Simulation summary

| crystal | functional | remark | result |
|---|---|---|---|
| Fm-3m K2PtCl6(110) on F-43m TiCoSb(110) | r2SCAN+rVV10 | - | work of separation 1.81 J/m²; shortest distance across 2.26 Å; interface dipole 0.94 eV |
| Ni(001) in contact with Mg-terminated cubic perovskite-structured KMgF3(001) | r2SCAN+rVV10 | this method failed a lab check: a work of adhesion's change between two substrates | work of separation 0.62 J/m²; work of adhesion (at most twice the metal's surface energy) 0.62 J/m²; contact angle 142 degrees |
| Fm-3m ScS(100) on Pmmn CuTe(001) | r2SCAN+rVV10 | - | work of separation 0.688 J/m²; shortest distance across 2.97 Å; contact potential -1.95 eV |
| La(111) in contact with rock salt-structured CaO(110) | r2SCAN+rVV10 | this method failed a lab check: a work of adhesion's change between two substrates | work of separation 1.64 J/m²; work of adhesion (at most twice the metal's surface energy) 1.64 J/m²; contact angle 22 degrees |